[vdW-DF-cx] Rh7V [Fm-3m, #225]: calculated band gap = 0.00 eV
[r²SCAN+rVV10] HgGdFrS3 [Cmcm, #63]: calculated band gap = 2.32 eV
[HSE06] AcRb3F7 [Cm, #8]: calculated band gap = 0.20 eV
[r2SCAN] VNb3 [Cmcm, #63]: calculated band gap = 0.00 eV
[HSE06] (H3O)FeMo2O8·2H2O [P1]: calculated band gap = 3.92 eV
[HSE06] Pd3Ta2Se8 [Pbam, #55]: calculated band gap = 1.24 eV
[r2SCAN] V5Si3 [I4/mcm]: calculated band gap = 0.00 eV; vs lab value: band gap = 0 eV (metallic, no gap)
[SOGGA] Ga2Pd4Mg3 [P-3m1, #164], biaxially strained by -2.4% in the (0001) plane: calculated band gap = 0.00 eV